First-principles data

DFT-PBEsol run on (0 1 0) Sc2Ni2Si surface (No. 15), slab thickness = 7.5 Å finished: work function Φ = 3.73 eV
DFT (r2SCAN) run on (0 0 1) YAlGe surface (No. 63), half a layer of Al termination above YGe finished: work function Φ = 4.00 eV
DFT (LDA) run on AuNiSb (F-43m), (110) surface, 8.5 Å film finished: work function Φ = 5.03 eV
DFT (r2SCAN) run on (1 0 0) YZr4N4 surface (No. 87), ZrN termination above ZrN and ZrN finished: work function Φ = 2.77 eV
DFT (r2SCAN) run on FeB-type MnB (Pnma), (211) surface finished: work function Φ = 4.54 eV
DFT (r2SCAN) run on (1 1 0) Sr2PdAl2 surface (No. 71) finished: work function Φ = 2.33 eV
DFT (r2SCAN) run on (1 1 2) Fe2MnAl surface (No. 139) finished: work function Φ = 4.65 eV
DFT (r2SCAN) run on (1 0 1) Zr2NbPd surface (No. 123), Nb termination above Zr finished: work function Φ = 3.56 eV